| Crystal | Space group | System | Functional | Remark | Result |
|---|---|---|---|---|---|
| Sm3WO6(BO3) | P63 | - | DFT-r2SCAN | - | maximum longitudinal piezoelectric coefficient e<sub>33</sub>* 0.70 C m⁻²; maximum longitudinal piezoelectric coefficient d<sub>33</sub>* 4.2 pC/N; highest piezoelectric d constant for shear deformation 9.1 pC/N; hydrostatic d coefficient magnitude 3.2 pC/N; max. longitudinal piezo voltage constant g 31.0 mV m/N; highest thickness coupling coefficient k_t² 1.7 % |
| alpha-Cu<sub>2</sub>O<sub>7</sub>P<sub>2</sub> | - | neutral O vacancy defect (Vac<sub>O</sub>), 8f (0.16, 0.35, 0.12), under oxygen-rich growth conditions | DFT-r2SCAN | - | formation energy before relaxation 4.46 eV; change in net magnetic moment 0.0 Bohr magnetons |
| MnRu2Bi | Fm-3m | - | DFT-HSE06 | without LO-TO splitting | highest-frequency Γ mode without LO–TO splitting 221 1/cm |
| monoclinic Ba<sub>3</sub>Ir<sub>2</sub>Sn<sub>4</sub> | #12 | - | DFT-r2SCAN | - | computed band gap including spin-orbit coupling 0.00 eV |
| orthorhombic CaO<sub>3</sub>PdSr | #44 | - | DFT-r2SCAN | - | Pd 4d PDOS per atom integrated over occupied states 8.6; occupied Pd 4d band center relative to the valence band maximum -2.68 eV; O 2p PDOS per atom integrated over occupied states 5.2; occupied O 2p band center relative to the valence band maximum -2.88 eV |
| hexagonal AsNaSr | #189 | - | HSE06 with spin–orbit coupling | - | intrinsic electrical conductivity in the a direction divided by the relaxation time at 900 K 0.00023 ×10¹⁸ per Ω m s; σ<sub>cc</sub>/τ at zero doping and T = 900 K 0.00032 ×10¹⁸ per Ω m s |
| hexagonal HfMnSi | #189 | - | DFT-r2SCAN | - | avg. Bader charge (Hf) 1.46 e; avg. Bader charge (Mn) 0.09 e; avg. Bader charge (Si) -1.54 e |
| monoclinic AuBPt<sub>3</sub> | #12 | - | DFT-r2SCAN | - | asymmetry parameter of the electric field gradient at B 0.28 |
| C18H15ClO4 | P21 | - | r²SCAN+rVV10 | - | formation enthalpy -0.21 eV atom⁻¹ |
| orthorhombic CaCs<sub>2</sub>F<sub>5</sub>Rb | #71 | - | DFT-r2SCAN | - | energy above hull (E<sub>hull</sub>) 49 meV/atom; E<sub>coh</sub> per atom 4.26 eV atom⁻¹; ρ<sub>calc</sub> 4.01 g/cm^3 |
| orthorhombic Ir<sub>6</sub>Y<sub>5</sub>Zr | #65 | - | DFT-r2SCAN | - | R at λ = 450 nm 34 %; R at λ = 550 nm 46 %; R at λ = 633 nm 60 %; R at λ = 650 nm 61 % |
| monoclinic Hg<sub>2</sub>La<sub>3</sub>Sn<sub>4</sub> | #12 | - | DFT-PBEsol | - | bulk modulus B 58 GPa |